First-principles data

| Formula | Space group | Case | Theory | Remark | Result | measured |
|---|---|---|---|---|---|---|
| C10H14Cl6S2Sb2 | P2_1/c, monoclinic | - | r²SCAN+rVV10 | - | energy above the hull (EAH) 60 meV/atom; E_coh 4.14 eV per atom; density 2.28 g/cc; spin-orbit-corrected formation energy per atom -0.330 eV per atom | - |
| CsTlZn2P2 | P-3m1 | - | DFT (PBEsol) | doubtful | static εr 21.4 | - |
| KAc(CN2)2 | I422 | - | DFT (r2SCAN) | - | conduction-band effective mass 0.67 m_e | - |
| Sr3Pb2Bi2Te2S6 | P-3m1 | - | r²SCAN+rVV10 | - | ΔHf -1.28 eV per atom | - |
| ZnO(000-1)/V3Ir interface | - | - | DFT (r2SCAN) | - | specific interfacial energy -0.37 J/m² | - |
| GeSiON2 | P2_1, monoclinic | - | DFT (r2SCAN) | - | shear modulus μ 81.7 GPa; modulus of elasticity in tension 194 GPa; negative ratio of transverse to axial strain 0.19; density 3.75 g/cc; inverse volume compressibility 103 GPa; universal anisotropy 0.76 | - |
| GaCo4Fe3 | P4/mmm, tetragonal | - | r²SCAN+DMFT at 600 K with a fixed double counting, paramagnetic, with an assumed rate for phonons | - | ρ(T = 600 K) calculated within DMFT 136 μΩ cm; DFT+DMFT thermopower S(600 K) -8.3 μV/K | - |
| MgCd3S2Se2 | R3m | - | PET-OMAD-S (machine-learned potential) | - | frequency of the lowest Γ-point optical mode (negative values denote imaginary frequencies) 27.90 1/cm | - |
| double perovskite YNMO | - | temperature: 300 | hybrid DFT (HSE06) | without scattering by spins | lattice thermal conductivity along the most conductive direction at room temperature from the Boltzmann transport equation with HSE06 7.60 W/(m·K); mean lattice contribution to the thermal conductivity at room temperature with all elements monoisotopic (Boltzmann equation, HSE06) 7.20 W/(m·K); a-axis lattice thermal conductivity at room temperature (BTE, HSE06) 7.28 W/(m·K); lattice thermal conductivity along the b axis at room temperature from the Boltzmann transport equation with HSE06 6.73 W/(m·K); κL,c (300 K, BTE, HSE06) 7.30 W/(m·K) | - |
| (100) Cs3SbS4·H2O surface | P2_1/c, monoclinic | top layer S, then Cs | r²SCAN+rVV10 | - | offset of occupied surface levels above the VB edge 0.27 eV; azimuthally averaged tensile surface stress 0.4 N/m | - |
| CsRbRu2O8 | C2/m | - | DFT (r2SCAN) | - | energy above the hull (EAH) 16 meV/atom; E_coh 4.27 eV per atom; density 3.89 g/cc | - |
| Ca2BN2H | Pnma, orthorhombic | - | DFT (r2SCAN) | - | elastic stiffness constant C11 106 GPa; elastic stiffness constant C12 44.1 GPa; elastic stiffness constant C13 66.9 GPa; elastic stiffness constant C22 133 GPa; elastic stiffness constant C23 34.2 GPa; elastic stiffness constant C33 120 GPa | - |
| MoFeNiPt | I-4m2 | - | DFT (r2SCAN) | - | electric field gradient asymmetry η at the molybdenum nucleus 0.00; main component Vzz of the EFG tensor at Fe 3.58 ×10²¹ V/m²; electric field gradient asymmetry η at the iron nucleus 0.00 | - |
| lead dioxide | Pnma, orthorhombic | +3% [010] uniaxial strain, lateral dimensions fixed | hybrid DFT (HSE06) | doubtful | theoretical band-gap energy 0.25 eV | unstrained PbO2 (β, P42/mnm): optical gap = 1.7 eV |
| Ni7Ge | Fm-3m, cubic | - | DFT (r2SCAN) | - | bulk modulus B0 208 GPa | - |
| Au6Zn5Sn | P2/m | - | DFT (r2SCAN) | - | atomic volume 16.7 Å3/atom | - |
| alpha-quartz germanium dioxide | - | electron transport | HSE06 + spin-orbit coupling | - | Seebeck coefficient S at T = 600 K and doping concentration 1e+18 cm⁻³ -471 μV/K; Seebeck coefficient S at T = 600 K and doping concentration 1e+19 cm⁻³ -276 μV/K; Seebeck coefficient S at T = 600 K and doping concentration 1e+20 cm⁻³ -108 μV/K | - |
| Nb5GeB2 | I4/mcm | - | DFT (r2SCAN) | - | ωp 3.09 eV; vF,rms 3.78 ×10⁵ m/s; ρλ 20.6 ×10⁻¹⁶ Ω m²; smallest principal plasma frequency 2.96 eV; largest intraband plasma frequency 3.16 eV; resistivity–mean free path product along the best axis 19.6 ×10⁻¹⁶ Ω m² | - |
| thallium monoselenide | Fm-3m, cubic | - | DFT (r2SCAN) | - | spin polarization P of the electric current (P < 0 for minority spin) 0.00 %; minimum plasma frequency over all directions 6.13 eV; highest Drude plasma frequency along any direction 6.13 eV; ρ × λ 11.4 10⁻¹⁶ Ω m²; ρλ along the best axis 11.4 10⁻¹⁶ Ω m²; highest ρλ among the transport axes 11.4 10⁻¹⁶ Ω m² | - |
| AlPd24Y8 | Pm-3m, cubic | - | DFT (r2SCAN) | - | g(EF) 0.20 per eV per atom | - |
| MgAs4(100)/CdZnTe2(100) [zincblende (110)] heterojunction | - | - | r²SCAN+rVV10 with HSE06 band edges | - | valence band offset (film relative to the substrate) -0.22 eV; conduction band offset (film relative to the substrate) -0.34 eV | - |
| BaV10O17 | C2/c | - | r²SCAN+U | - | shear modulus μ 89.7 GPa; modulus of elasticity in tension 230 GPa; negative ratio of transverse to axial strain 0.28; density 5.03 g/cc; inverse volume compressibility 175 GPa; universal anisotropy 0.19 | - |
| magnesium orthosilicate | Cmc2_1, orthorhombic | - | DFT (r2SCAN) | - | mean Bader atomic volume of magnesium 4.5 Å³; mean Bader atomic volume of silicon 2.6 Å³; mean Bader atomic volume of oxygen 12.3 Å³ | - |
| Y4Rh3Ir | P4/mmm | - | DFT (r2SCAN) | - | L* 74; CIELAB b* 18; colour coordinate C* (CIELAB) 19 | - |
| In2Al6As6BiSb | Cm, monoclinic | applied [100]–[010] shear of +4.5% | DFT (PBEsol) | - | total energy per atom referenced to zero strain 4.013 meV/atom; shear stress 1.103 GPa | - |
| HfSrGeO5 | C2/c, monoclinic | - | DFT (r2SCAN) | - | Fröhlich coupling constant α for electrons 2.41; electron polaron stabilization energy 145 meV; electron polaron mass 0.72 m_e; hole Fröhlich parameter αh 4.76; hole-polaron binding energy Eb 305 meV; effective longitudinal optical phonon frequency 58 meV | - |
| Mo2MgO4 | Fd-3m, cubic | - | DFT (r2SCAN) | - | atomic volume 11.6 Å3/atom | - |
| HfZn3 | P63/mmc | - | DFT (r2SCAN) | elastically unstable | density 9.94 g/cc | - |
| Sc8Te7S5 | C2, monoclinic | same cell size and shape as Sc8Se7S5 | DFT (r2SCAN) | - | density of states N(E) averaged over approximately EF ± 0.4 eV 0.077 states/eV per atom | - |
| Zr3C2 | C2/m, monoclinic | - | DFT (r2SCAN) | - | elastic stiffness constant C46 -11.4 GPa | - |
| Al6AuY2Ge4 | R-3m, rhombohedral | - | DFT (r2SCAN) | - | ε2 at 3 eV excluding the intraband (Drude) term 17; ε2 at 5 eV excluding the intraband (Drude) term 11 | - |
| CuRh9V2 | P4/mmm, tetragonal | - | DFT (r2SCAN) | - | ρλ along the worst axis 12.8 ×10⁻¹⁶ Ω m² | - |